compound; symmetry; theory; result; expt.
La2SiO5 (lanthanum oxyorthosilicate); C2/c; r2SCAN shifted to the HSE06 gap; "principal refractive index at 589 nm (axis inclined 40° to c) 1.80; n (λ = 589 nm, E at 31° to a) 1.83; refractive index at 589 nm for light polarized along b 1.83"; La2SiO5 (P21/c): refractive index 1.875 (at 589 nm, greatest principal value)
Zn2CuTl3F9; C2/m; r2SCAN shifted to the HSE06 gap; "n (λ = 589 nm, E at 43° to a) 1.78; refractive index at 589 nm for light polarized along b 1.82; principal refractive index at 589 nm (axis inclined 46° to c) 1.83"; -
C10H11Cl4CuN3; P-1; r2SCAN+rVV10 shifted to the HSE06 gap; "n (λ = 589 nm, E at 7° to a) 1.63; refractive index n for 589 nm light polarised normal to (001) 1.90; index of refraction at 25° to the b-axis for a wavelength of 589 nm 2.05"; -
Bi2IrCoZr2; Pm; r2SCAN shifted to the HSE06 gap; "refractive index at 589 nm for light polarized along b 5.49; n (λ = 589 nm, E at 32° to a) 5.57; principal refractive index at 589 nm (axis inclined 42° to c) 5.60"; -
PuCuCaSe3; Cmcm; r2SCAN shifted to the HSE06 gap; "a-axis refractive index at 589 nm 3.53; refractive index at 589 nm for light polarized along b 2.89; n (E ∥ c, λ = 589 nm) 3.27"; -
NaAg(NO3)2; C2/c; r2SCAN shifted to the HSE06 gap; "principal refractive index at 589 nm (axis inclined 27° to c) 1.47; refractive index at 589 nm for light polarized along b 1.83; n (λ = 589 nm, E at 41° to a) 1.86"; -
SnCdTl2S4; I-42m; r2SCAN+rVV10 shifted to the HSE06 gap; "n(E ⊥ c) at 589 nm 2.93; n (E ∥ c, λ = 589 nm) 3.05"; -
Cs2AlBS4; Fddd; r2SCAN+rVV10 shifted to the HSE06 gap; "a-axis refractive index at 589 nm 2.05; refractive index at 589 nm for light polarized along b 1.95; n (E ∥ c, λ = 589 nm) 1.94"; -
MnTl2Br3F; Immm; r2SCAN+U+rVV10 shifted to the HSE06 gap; "a-axis refractive index at 589 nm 2.19; refractive index at 589 nm for light polarized along b 2.29; n (E ∥ c, λ = 589 nm) 2.26"; -
SnMn2TlO6; P1; r2SCAN+U shifted to the HSE06 gap; "index of refraction at 589 nm for light polarized almost perpendicular to the ac-plane 2.49; principal refractive index at 589 nm (axis inclined 26° to c) 3.30; n (λ = 589 nm, E at 25° to a) 3.51"; -
CdCeK2S4; P2/m; r2SCAN+rVV10 shifted to the HSE06 gap; "RI at 589 nm (close to the ab-plane normal) 2.31; refractive index at 589 nm for light polarized along b 2.67; n (λ = 589 nm, E at 9° to a) 2.73"; -
C2H4Cl2Pt; P-1; r2SCAN+rVV10 shifted to the HSE06 gap; "RI at 589 nm (close to the ab-plane normal) 1.80; n (λ = 589 nm, E at 8° to a) 2.05; index of refraction at 11° to the b-axis for a wavelength of 589 nm 2.11"; -
CsAtF2; R-3m; r2SCAN shifted to the HSE06 gap+SOC; "n(E ⊥ c) at 589 nm 1.60; n (E ∥ c, λ = 589 nm) 1.72"; -
MoTlCsBr6; P-31c; r2SCAN+U+rVV10 shifted to the HSE06 gap; "n(E ⊥ c) at 589 nm 1.98; n (E ∥ c, λ = 589 nm) 2.20"; -
RbK2PtO2; Pnnm; r2SCAN shifted to the HSE06 gap; "a-axis refractive index at 589 nm 1.89; refractive index at 589 nm for light polarized along b 1.97; n (E ∥ c, λ = 589 nm) 1.84"; -
Hf3Ac2K2O10; I4/mmm; r2SCAN shifted to the HSE06 gap; "n(E ⊥ c) at 589 nm 1.93; n (E ∥ c, λ = 589 nm) 1.97"; -